crystal  space group  functional  result
monoclinic Cr5NaC9Se8  C2/m  PBEsol  volume of the conventional unit cell 1570 Å³; number of atoms in the cell 92
orthorhombic ordered Cd0.5Zn0.5S0.75Se0.25  Amm2  PET-OMAD-S (machine-learned potential)  unit-cell volume 361.9 Å³; number of atoms in the cell 16
SrBi2Ta2O9  I4/mmm  r²SCAN  unit cell volume 377.8 Å³; number of formula units Z 2
AuSbAsBr  R3m  PET-MAD-S 1.6 (machine-learned potential)  cell volume V (hexagonal axes) 320.6 Å³; number of formula units Z 3
monoclinic Hg2Cd2S3Te  Pm  PET-MAD-S 1.6 (machine-learned potential)  unit-cell volume 223.3 Å³; number of formula units Z 1
trigonal Cu2SrSb2  P-3m1  r²SCAN  unit cell volume 123.3 Å³; number of atoms in the cell 5
monoclinic CaCH2O3Cl  C2/m  PBEsol  cell volume V 369.7 Å³; number of atoms in the cell 32
rhombohedral In5N2P2As  R3m  vdW-DF3-opt1  unit-cell volume (hexagonal axes, Z = 3) 654.1 Å³; volume per atom 21.80 Å³
orthorhombic TiSnSrBaO6  Pmmm  SevenNet-0 (machine-learned potential)  unit-cell volume (10 atoms) 134.9 Å³
orthorhombic ordered Mg0.8Zn0.2O  Immm  r²SCAN  volume of the unit cell 186.9 Å³; number of atoms in the cell 20
monoclinic V2PtS6  C2/m  rVV10  cell volume V (18 atoms) 326.9 Å³
orthorhombic PdNa2S2  Cmc21  r²SCAN  unit cell volume 396.4 Å³; number of formula units Z 4